rocksalt HfC
functional: HSE
magnetic moment: 0.00 μB/formula unit